Formula & Space group & System & Theory & Result \\
\hline
Li-Mg-Ga compound LiMg6Ga3 & P6_3mc & wavelength: 300, thickness: 10 & PBEsol & minimum principal-axis plasma energy ħω_p,min 3.92 eV; intermediate-to-maximum principal plasma frequency ratio 1; reflectance R at λ = 300 nm 79 %; LSPR quality factor −ε′/ε″ (λ = 300 nm) 2.52; L* 91; a* (redness/greenness) 0.00 \\
lithium strontium oxide (LiSrO) & P4/nmm & - & r2SCAN & minimum principal-axis plasma energy ħω_p,min 1.29 eV; intermediate-to-maximum principal plasma frequency ratio 1; flat-surface solar absorptance 59 %; daylight transmittance at a film thickness of 10 nm 85 %; LSPR quality factor −ε′/ε″ (λ = 633 nm) 0.00; reflectance R at λ = 633 nm 13 % \\
thulium hydride (TmH2) & Fm-3m & wavelength: 555, thickness: 200 & PBEsol & minimum principal-axis plasma energy ħω_p,min 4.98 eV; intermediate-to-maximum principal plasma frequency ratio 1; transparency bandwidth above the lowest plasmon energy 0.50 eV; reflectance R at λ = 555 nm 24 %; LSPR quality factor −ε′/ε″ (λ = 555 nm) 0.00; L* 54 \\